At the r2SCAN level, AgZrSi<sub>2</sub>O<sub>7</sub> [C2] shows a Weiss constant θ of -25 K.
According to r²SCAN+SOC, BiAsTe<sub>3</sub> [P2<sub>1</sub>/m] (remark: The undoped crystal's own electrons and holes change the coefficient by 10 μV/K or more up to 10¹⁸ per cm³ at 300 K, up to 10²⁰ at 600 K and up to 10²⁰ at 900 K, and the second set's often at heavier doping and lower temperature too. Those values, of which some even have their sign reversed, hang on the gap, and on giving electrons and holes the same relaxation time. r2SCAN usually makes a gap too narrow. HSE06 gives these bands a gap of 0.40 eV) has an undoped electrical conductivity over relaxation time along the third principal axis at 300 K of 0.012 ×10¹⁸ per Ω m s, an undoped electrical conductivity over relaxation time along the third principal axis at 600 K of 0.50 ×10¹⁸ per Ω m s and an undoped electrical conductivity over relaxation time along the third principal axis at 900 K of 2.0 ×10¹⁸ per Ω m s.
At the r²SCAN+rVV10 level, SnCdSeTe [P6<sub>3</sub>mc] shows a formation enthalpy of -0.3 eV/atom.
According to PBEsol, K<sub>2</sub>CdZrO<sub>4</sub> [I-4] (remark: doubtful) has a directional harmonic mean hole mass ⟨1/m<sub>h</sub>*⟩⁻¹ of 2.879 m₀.